Computed values

At the DFT-r2SCAN level, tetragonal Be2TeSe (space group I-42d) shows a NLO coefficient d_powder of 3.93 pm/V, a max. d_SHG (all polarizations parallel) of 5.36 pm/V and a Miller's delta of 0.026 pm/V. At the DFT-r2SCAN level, chalcopyrite zinc silicon arsenide (space group I-42d) shows a NLO coefficient d_powder of 76.1 pm/V, a max. d_SHG (all polarizations parallel) of 104 pm/V and a Miller's delta of 0.076 pm/V. According to DFT-r2SCAN, 3R-MoSe2 (space group R3m) has a NLO coefficient d_powder of 9.87 pm/V, a max. d_SHG (all polarizations parallel) of 19.2 pm/V and a Miller's delta of 0.006 pm/V. According to DFT-r2SCAN, α-triphosphorus pentanitride (space group C2/c) has a NLO coefficient d_powder of 0.00 pm/V and a max. d_SHG (all polarizations parallel) of 0.00 pm/V. According to DFT-r2SCAN, tetragonal MgAl2GeN4 (space group I-42m) has a NLO coefficient d_powder of 1.42 pm/V, a max. d_SHG (all polarizations parallel) of 1.94 pm/V and a Miller's delta of 0.033 pm/V.